Crystal  Symmetry  System  Functional  Remark  Result
Ba3IrO6Zn  No. 15  -  r2SCAN  -  average phonon frequency 256 cm-1; Debye temperature from the mean phonon frequency 492 K; largest phonon DOS gap 12 cm-1; ZPE 47.7 meV per atom; heat capacity per unit mass at constant volume and 298 K 0.307 J g⁻¹ K⁻¹
monolayer InSe on Mo(111)  -  -  r2SCAN+rVV10  the sheet didn't stay whole  unrelaxed interfacial cleavage energy 4.279 J/m²; height of the monolayer above the substrate surface 1.285 Å; WF of the contact 4.117 eV; sheet-induced vacuum level shift 1.097 eV
Ba2HfSe2S2  I4/mmm  Cr on Hf's site  r2SCAN+rVV10 with HSE06 band edges  further charges may be stable  N_unpaired (q = 0) 2; N_unpaired (q = -1) 3
Ag6ZnSb  P-1  -  r2SCAN  -  V/N 18.8 Å^3/atom
β-AlIn0.25Ga0.75O3/β-Al0.25In0.25Ga1.5O3 on β-Al0.25In0.25Ga1.5O3(010)  -  -  a dielectric-dependent hybrid + SOC  this method failed a lab check: barrier for holes  valence-band edge of β-AlIn0.25Ga0.75O3 above that of β-Al0.25In0.25Ga1.5O3 -0.083 eV
Ba4Bi3O11  No. 38  -  r2SCAN  -  energy width ΔE of the transparent range above the lowest plasmon resonance 0.75 eV; spectral bandwidth of optical hyperbolicity 0.32 eV; CIELAB chroma C*ab 7; CIE 1976 lightness (L*) 46; color coordinate a* -1; CIELAB b* 7
C17H15NO4S  No. 2  -  r2SCAN+rVV10  -  ⟨q_Bader⟩(C) 0.11 e; ⟨q_Bader⟩(H) 0.07 e; ⟨q_Bader⟩(O) -1.29 e; ⟨q_Bader⟩(N) -1.48 e; ⟨q_Bader⟩(S) 3.78 e
Fe2O6Sr  No. 193  -  N12  not the ground state; without LO-TO splitting  highest optical phonon frequency at Γ 672 cm-1
BaGa4O7  No. 15  holes  r2SCAN + SOC  -  peak thermoelectric power factor per relaxation time at 300 K 12 ×10¹⁰ W/(m K² s); peak thermoelectric power factor per relaxation time at 600 K 16 ×10¹⁰ W/(m K² s); peak thermoelectric power factor per relaxation time at 900 K 18 ×10¹⁰ W/(m K² s)
BrGdNi  No. 164  -  r2SCAN+rVV10  -  net magnetic moment μ 2.33 μ_B/atom
Ir4MnV3  No. 65  -  r2SCAN  -  d ln M/d ln V 2.09; inverse volume compressibility 254 GPa
ordered Hg0.2Zn0.8Se0.8Te0.2  No. 44  -  Stillinger-Weber (force field)  -  bulk modulus B 67 GPa
CdLiNaO4Ti  No. 82  biaxially strained by -1.5% in the (001) plane  HSE06+BSE  -  binding energy Eb of the lowest-energy direct exciton 0.758 eV; EX (lowest bright state) 4.462 eV; refractive index at 589 nm including excitonic effects 1.988
AgI3Tl  No. 11  -  r2SCAN+rVV10  -  interband ε2 at 0.5 eV 20; interband ε2 at 0.75 eV 17; interband ε2 at 1 eV 9.3; interband ε2 at 1.25 eV 4.4; interband ε2 at 1.5 eV 2.7; interband ε2 at 2 eV 1.0
KNa2O4V  No. 121  -  LDA+U  -  effective mass of electrons 2.00 m0
Y2Ni3Rh  R-3m  -  r2SCAN  metallic, and in good metals electrons carry most of the heat  Pugh's ratio B/G 2.96; longitudinal elastic wave velocity (vl) 4.98 km s⁻¹; vt 2.40 km s⁻¹; vm 2.70 km s⁻¹; Debye characteristic temperature 321 K; κL,min 0.87 W m-1 K-1